Computed values

According to a learned potential, on a structure that the potential relaxed and DFT didn't, tetragonal Li2SrBr4 (P4122, no. 91) has a MLIP-relaxed volume (no DFT relaxation) of 28.10 Å3/atom, a ΔEf with both energy and relaxation from an ML potential instead of DFT of -2.038 eV per atom and a ML-potential decomposition energy (negative if stable, structure relaxed by the potential and not by DFT) of 43 meV per atom. According to a learned potential, on a structure that the potential relaxed and DFT didn't, Sr4CaSi2HI (I4/mcm) has a MLIP-relaxed volume (no DFT relaxation) of 30.32 Å3/atom, a ΔEf with both energy and relaxation from an ML potential instead of DFT of -0.655 eV per atom and a ML-potential decomposition energy (negative if stable, structure relaxed by the potential and not by DFT) of 111 meV per atom. At the a learned potential, on a structure that the potential relaxed and DFT didn't level, monoclinic Ti2BC (C2/m, no. 12) shows a MLIP-relaxed volume (no DFT relaxation) of 10.64 Å3/atom, a ΔEf with both energy and relaxation from an ML potential instead of DFT of -0.875 eV per atom and a ML-potential decomposition energy (negative if stable, structure relaxed by the potential and not by DFT) of 33 meV per atom. At the a learned potential, on a structure that the potential relaxed and DFT didn't level, orthorhombic Ta4BiTe2 (Cmcm, no. 63) shows a MLIP-relaxed volume (no DFT relaxation) of 24.46 Å3/atom, a ΔEf with both energy and relaxation from an ML potential instead of DFT of -0.180 eV per atom and a ML-potential decomposition energy (negative if stable, structure relaxed by the potential and not by DFT) of 64 meV per atom. At the a learned potential, on a structure that the potential relaxed and DFT didn't level, hexagonal Fe2WGe (P63/mmc, no. 194) shows a MLIP-relaxed volume (no DFT relaxation) of 12.91 Å3/atom, a ΔEf with both energy and relaxation from an ML potential instead of DFT of 0.139 eV per atom and a ML-potential decomposition energy (negative if stable, structure relaxed by the potential and not by DFT) of 207 meV per atom.